UPdGe(101) [Pnma], top layer PdGe, then U2PdGe / DFT-r2SCAN / U magnetic moment (topmost sites, within atomic spheres): 2.52 μB
Sr3NiScO6(11-1) [C2/c], top layer 2 Sr, then O / r2SCAN+U / Ni magnetic moment (topmost sites, within atomic spheres): 1.01 μB
Mn23C6(111) [Fm-3m], top layer 3 Mn, then 3 Mn and 2 C / DFT-r2SCAN / Mn magnetic moment (topmost sites, within atomic spheres): 3.31 μB
Ba3Cu2O5 [Immm], (001) surface, ending in BaO over CuO / DFT-r2SCAN / Cu magnetic moment (topmost sites, within atomic spheres): 0.43 μB
YCoGe [Pnma], (100) surface, ending in Ge over Co / DFT-r2SCAN / Co magnetic moment (topmost sites, within atomic spheres): 0.92 μB
Cr2GaN MAX phase(10-10), top layer Ga, then 2 Cr / DFT-r2SCAN / Cr magnetic moment (topmost sites, within atomic spheres): 2.38 μB
BaV3O8 [P-1], (102) surface, ending in half a plane of O over O / r2SCAN+U / V magnetic moment (topmost sites, within atomic spheres): 0.02 μB
MnCo4Al5 [P4/mmm], (101) surface, ending in CoAl over CoAl and MnAl / DFT-r2SCAN / Co magnetic moment (topmost sites, within atomic spheres): 1.63 μB / Mn magnetic moment (topmost sites, within atomic spheres): 3.58 μB
LaPtO3(110) [Pbcm], top layer 2 O, then La / DFT-r2SCAN / Pt magnetic moment (topmost sites, within atomic spheres): 0.38 μB
EuPdGa3(101) [Cmcm], top layer Ga, then EuPdGa / DFT-r2SCAN / Eu magnetic moment (topmost sites, within atomic spheres): 6.86 μB
SrNi2(AsO4)2(0001) [R-3], top layer a half layer of Sr, then O / r2SCAN+U / Ni magnetic moment (topmost sites, within atomic spheres): 1.71 μB
MnFeGe(001) [Pmmn], top layer Mn, then Ge / DFT-r2SCAN / Mn magnetic moment (topmost sites, within atomic spheres): 3.73 μB / Fe magnetic moment (topmost sites, within atomic spheres): 2.58 μB